Within HSE, V₄TiMgO₉ (P-3) is found to have a unit cell volume (30 atoms) of 302.1 Å³ and a volume per atom of 10.07 Å³.
Sc₂LiSbO₆ (Pmn2₁) was studied in GGA-PBEsol, where its unit cell volume (20 atoms) equals 232.4 Å³.
Within GGA-PBE, MoFeO₄ (F-43m) is found to have a unit cell volume of 619.0 Å³ and a number of atoms in the cell of 24.
AgCd2GaS4 (Pmn21) was studied in SCAN (remark: doubtful: the cell isn't fully relaxed), where its unit cell volume equals 372.6 Å³, its number of atoms in the cell equals 16 and its volume per atom equals 23.29 Å³.
Within PBE+U, Eu5Zn5In (P-6m2) is found to have a unit cell volume (11 atoms) of 301.9 Å³.
Within r²SCAN-L, Zr3B4 (Immm) is found to have a unit cell volume (14 atoms) of 169.7 Å³.
Zr₂AlKO₆ (Amm2) was studied in r²SCAN, where its unit cell volume equals 359.7 Å³ and its number of formula units Z equals 2.
Within PET-OMat-S (machine-learned potential), Al₄NiPd (P4/mmm) is found to have a unit cell volume (6 atoms) of 98.07 Å³ and a volume per atom of 16.34 Å³.
Na2MoO4 (Fd-3m) was studied in r²SCAN, where its unit cell volume (Z = 8) equals 745.4 Å³.
AlIn₂As₂Sb (Imm2) was studied in r²SCAN, where its unit cell volume equals 344.0 Å³ and its number of atoms in the cell equals 12.
PdHfAg (P4/nmm) was studied in GGA-PBEsol, where its unit cell volume (Z = 2) equals 104.2 Å³ and its volume per atom equals 17.36 Å³.
CdMg₃O₄ (P4/mmm) was studied in GGA-PBEsol, where its unit cell volume equals 84.34 Å³ and its number of atoms in the cell equals 8.